Crystal, Symmetry, System, Method, Remark, Directionally averaged tensile surface stress [N/m]
CeMnGe, P4/nmm, "(001) slab, top layer Ce, then Ge", r²SCAN, -, 0.9
In2Te, P-3m1, "(0001) slab, top layer In, then Te", r²SCAN+rVV10, -, 0.1
NdZnAsO, P4/nmm, "(101) surface, ending in Nd over ZnO", r²SCAN, 4f levels left out, 0.5
Fe3Al2Si4, Cmcm, "(100) slab, top layer Fe3Al2Si4, then Fe3Al2Si4", r²SCAN, -, 1.4
cesium nickel trichloride (CsNiCl3), P63/mmc, "(10-10) slab, top layer Cs, then Cl", r²SCAN+U+rVV10, -, 0.1
LiYbCu2P2, P-3m1, "(0001) slab, top layer half a plane of Li, then Cu", r²SCAN, -, 0.9
ScNiC2, P4/nmm, "(111) slab, top layer C, then ScC", r²SCAN, -, 2.1
Sc2CoAl4Ge2, I4/mmm, "(103) slab, top layer Sc, then Al", r²SCAN, -, 0.4
Ta4N5, I4/m, "(101) surface, ending in N over Ta", r²SCAN, -, -0.4
Sc3In2Ga, P4/mmm, "(110) slab, top layer Sc3In2Ga, then Sc3In2Ga", r²SCAN, -, 2.1
La5Au2, C2/c, "(001) slab, top layer La, then Au", r²SCAN, -, 1.0
ZrMnGe, Pnma, "(101) slab, top layer ZrGe, then Zr", r²SCAN, -, 1.1
Ti2V2Ru, I4/mmm, "(101) slab, top layer Ti, then V", r²SCAN, -, 2.4
La6Mg5Ga, Cmmm, "(001) slab, top layer half a plane of Mg, then 3 La", r²SCAN, -, 0.9
HoMn2Ge2, I4/mmm, "(001) slab, top layer half a plane of Ho, then Ge and 2 Mn", r²SCAN, -, 0.3
NiAs-type CuSn, -, "(10-11) slab, top layer half a plane of Cu, then Sn", r²SCAN, -, 0.1
CaNi12B6, R-3m, "(10-11) surface, ending in half a plane of Ca over 2 Ni", r²SCAN, -, 1.9
Co3C, Pnma, "(100) surface, ending in Co over C", r²SCAN, -, 3.4
SrHgPb, P63mc, "(10-10) slab, top layer half a plane of Sr, then HgPb", r²SCAN, -, 0.2
LaScGa2Al2, P-3m1, "(10-10) slab, top layer GaAl, then LaSc", r²SCAN, -, 1.6
BaPt5, P6/mmm, "(10-11) slab, top layer half a plane of Pt, then Pt and BaPt2", r²SCAN, -, 1.4
rock-salt lanthanum monotelluride, Fm-3m, "(111) slab, top layer half a plane of La, then Te", r²SCAN+rVV10, -, 0.1
Ta3W, Cmcm, "(001) slab, top layer Ta3W, then Ta3W", r²SCAN, -, 3.5
PdAuF4, C2/c, "(001) slab, top layer half a plane of Au, then F", r²SCAN, -, 0.8
La2InGe2, P4/mbm, "(100) slab, top layer half a plane of In, then Ge", r²SCAN, -, 0.4
KBi2CuS4, Cmc21, "(130) slab, top layer Cu, then K", r²SCAN, -, 0.1
gamma-Nb4N3, I4/mmm, "(101) slab, top layer half a plane of Nb, then NbN", r²SCAN, -, 0.9
Cu2Mg7O9, P-1, "(1-21) slab, top layer 2 O, then Cu2Mg7O5", r²SCAN, -, 3.2
L12 NbRh3, -, "(110) slab, top layer half a plane of Rh, then NbRh", r²SCAN, -, 1.5
BaCu2Sb2, I4/mmm, "(101) surface, ending in half a plane of Ba over Cu, Sb and Cu", r²SCAN, -, 1.5
Ag3SbTe4, C2/m, "(110) slab, top layer half a plane of Ag, then 2 Te", r²SCAN+rVV10, -, -0.3
Sm3Ru, Pnma, "(010) slab, top layer Sm, then SmRu", r²SCAN, -, 1.1